{"compound": "monoclinic SiPN3", "space_group": "P2_1", "method": "r2SCAN", "effective mass of holes along c* [m_e]": 1.0, "hole effective mass along the b axis [m_e]": 2.4, "m_h* along a [m_e]": 5.1}
{"compound": "Mn2IBr3", "space_group": "P-3m1", "method": "r2SCAN+U+rVV10 shifted to the HSE06 gap", "RI at 589 nm (polarization ⊥ c)": 2.08, "index of refraction for c-polarized light (589 nm)": 2.04}
{"compound": "PbBrI", "space_group": "R-3m", "system": "at 2 GPa", "method": "r2SCAN+D3(BJ)", "remark": "without LO-TO splitting", "ω_max(Γ) [1/cm]": 148}
{"compound": "orthorhombic PtSc3C4", "space_group": "Immm", "method": "r2SCAN", "per-atom electron population of the occupied Sc(3d) states": 1.8, "centre of gravity of the occupied Sc 3d states with respect to the Fermi energy [eV]": -3.37, "per-atom electron population of the occupied Pt(5d) states": 8.5, "centre of gravity of the occupied Pt 5d states with respect to the Fermi energy [eV]": -5.04, "per-atom electron population of the occupied C(2p) states": 3.4, "centre of gravity of the occupied C 2p states with respect to the Fermi energy [eV]": -4.88}
{"compound": "MgMnSiO4", "space_group": "Pnma", "method": "r2SCAN+U shifted to the HSE06 gap", "n_a(589 nm)": 1.71, "refractive index along the b axis at 589 nm": 1.72, "index of refraction for c-polarized light (589 nm)": 1.72}
{"compound": "orthorhombic Rb2Te3", "space_group": "Pnma", "system": "substitutional Se impurity at the Te site, on the 4c site with fractional coordinates (0.01, 0.25, 0.7)", "method": "r2SCAN+rVV10 with HSE06 band edges", "emission linewidth at 300 K for hole capture by the -2 charge state [eV]": 0.28}
{"compound": "triclinic GaFeBi2O6", "space_group": "P1", "method": "r2SCAN+U", "valence-band hole effective mass at an angle of 14° to the reciprocal axis a* [m_e]": 0.98, "hole mass m_h at 13 degrees from [01−1] [m_e]": 1.3, "hole mass m_h at 5 degrees from [011] [m_e]": 6.4}
{"compound": "rhombohedral Co7Ti6", "space_group": "R-3m", "system": "(10-11) slab, 4.0 Å slab", "method": "r2SCAN", "remark": "doubtful", "magnetic moment [μB per atom]": 0.44}
{"compound": "SiO2(001) [P4_12_12] deposited on Sc2O3(100) [Ia-3], fit 2", "method": "r2SCAN+rVV10", "shortest film–substrate distance [angstrom]": 1.62}
{"compound": "GeSbF5", "space_group": "P1", "method": "r2SCAN+rVV10", "vibrational free energy at 50 K [meV atom⁻¹]": 42, "vibrational free energy at 100 K [meV atom⁻¹]": 37, "vibrational free energy at 200 K [meV atom⁻¹]": 19, "vibrational free energy at 298 K [meV atom⁻¹]": -9, "vibrational free energy at 600 K [meV atom⁻¹]": -135, "vibrational free energy at 1000 K [meV atom⁻¹]": -360}
{"compound": "orthorhombic Pa2Cs2S5", "space_group": "Cmce", "method": "r2SCAN+rVV10", "distance to the convex hull [meV atom⁻¹]": 0.0, "cohesion energy [eV atom⁻¹]": 5.26, "density ρ [g/cm³]": 6.00, "spin-orbit-corrected formation energy per atom [eV atom⁻¹]": -1.860}
{"compound": "monoclinic Ga2Cu2Te3S", "space_group": "C2", "system": "substitutional Fe impurity at the Cu site", "method": "the study of a defect (r2SCAN+rVV10, against HSE06's band edges)", "ΔE_f of the defect at midgap under optimal growth conditions for its formation [eV]": 0.66}
{"compound": "tetragonal RhVNb6", "space_group": "I4/mmm", "method": "r2SCAN", "elastic modulus c11 [GPa]": 247, "elastic modulus c12 [GPa]": 154, "elastic modulus c13 [GPa]": 135, "elastic modulus c33 [GPa]": 305, "elastic modulus c44 [GPa]": 51.4, "elastic modulus c66 [GPa]": 84.4}
{"compound": "rhombohedral WV4", "space_group": "R-3m", "system": "(0001) slab, 13.0 Å slab", "method": "optB86b-vdW", "DOS near E_F (about ±0.2 eV) [states/eV per atom]": 1.481}
{"compound": "cubic Nb15Ti", "space_group": "Pm-3m", "system": "(110) plane strained biaxially by +2.4%", "method": "r2SCAN+D3(BJ)-ATM", "volume [Å^3/atom]": 17.9}
{"compound": "Cu3Nb2O8", "space_group": "P-1", "method": "SevenNet-l3i5 (machine-learned potential)", "remark": "not the ground state", "wavenumber of the lowest-lying optical phonon at the Brillouin zone centre (negative if imaginary) [1/cm]": 88.85}
{"compound": "rhombohedral MoNS", "space_group": "R-3m", "method": "r2SCAN+rVV10", "shear modulus μ [GPa]": 63, "elastic modulus (E) [GPa]": 152}
{"compound": "cubic germanium tetrafluoride", "space_group": "I-43m", "method": "HSE06 with spin-orbit coupling", "E_g,dir − E_g (HSE06+SOC) [eV]": 0.30, "HSE06 band gap reduction due to spin-orbit coupling [eV]": 0.01}
{"compound": "tetragonal Fe5AsN4", "space_group": "I-4m2", "method": "r2SCAN+rVV10", "formation energy [eV atom⁻¹]": -0.10}
{"compound": "RbLaSe2(0001) [R-3m] deposited on MoSe2(0001) [P6_3/mmc]", "method": "r2SCAN+rVV10", "W_sep [J/m^2]": 0.223, "shortest film–substrate distance [angstrom]": 3.44, "interface dipole (ID) [eV]": -1.98}
{"compound": "trigonal Mn2CuO6", "space_group": "P-31m", "system": "(10-11) slab", "method": "r2SCAN", "E_vac − E_F [eV]": 6.97}
{"compound": "tetragonal Pd9V2Sc", "space_group": "P4/mmm", "method": "r2SCAN", "volume [Å^3/atom]": 14.9}
{"compound": "monoclinic Rh6TiZr5", "space_group": "C2/m", "method": "r2SCAN", "Zr 4d PDOS at E_F (states/eV/Zr atom)": 0.44, "Ti 3d PDOS at E_F (states/eV/Ti atom)": 0.47, "Rh 4d PDOS at E_F (states/eV/Rh atom)": 0.19}
{"compound": "tetragonal GaPdRhSc", "space_group": "I-4m2", "method": "r2SCAN", "resistivity–mean free path product along the worst axis [×10⁻¹⁶ Ω m²]": 46.0}